{"formula": "orthorhombic Sc3Co2F15", "sg": "Amm2", "xc": "r²SCAN+U", "volume of the conventional unit cell [Å³]": 621.2, "number of atoms in the cell": 40}
{"formula": "cubic Ta", "sg": "Im-3m", "xc": "PW91", "conventional cell volume (2 atoms) [Å³]": 36.45}
{"formula": "monoclinic SiGe4C", "sg": "Cm", "xc": "AM05", "volume of the unit cell [Å³]": 459.4, "number of atoms in the cell": 24}
{"formula": "Sn3ZrO", "sg": "Pm-3m", "xc": "r²SCAN+rVV10", "volume of the conventional unit cell [Å³]": 100.2, "number of atoms in the cell": 5}
{"formula": "monoclinic Cs2HOCl", "sg": "P21/m", "xc": "MACE-MPA-0 (machine-learned potential)", "unit-cell volume [Å³]": 298.7, "number of formula units Z": 2, "volume per atom [Å³]": 29.87}
{"formula": "cubic In2Au", "sg": "Fm-3m", "xc": "r2SCAN meta-GGA", "volume of the conventional unit cell [Å³]": 283.8, "number of formula units Z": 4}
{"formula": "monoclinic Sn4Te2SeS", "sg": "P2/m", "xc": "r²SCAN+rVV10", "volume of the conventional unit cell [Å³]": 227.4, "number of formula units Z": 1}
{"formula": "orthorhombic OsRe2U2", "sg": "Cmcm", "xc": "r2SCAN meta-GGA", "cell volume V [Å³]": 348.4, "number of atoms in the cell": 20}
{"formula": "orthorhombic CoTiGe", "sg": "Pnma", "xc": "r2SCAN meta-GGA", "cell volume (12 atoms) [Å³]": 164.4}
{"formula": "hexagonal GaFe3Ge2", "sg": "P6/mmm", "xc": "DFT (PBEsol)", "unit cell volume [Å³]": 83.30, "number of atoms in the cell": 6}
{"formula": "La2FeNiGa4", "sg": "Amm2", "xc": "PET-OMat-S (machine-learned potential)", "conventional cell volume (Z = 2) [Å³]": 324.6, "volume per atom [Å³]": 20.29}
{"formula": "Sr2SnGe2", "sg": "P2/m", "xc": "DFT (PBEsol)", "conventional cell volume [Å³]": 136.4, "number of formula units Z": 1, "volume per atom [Å³]": 27.28}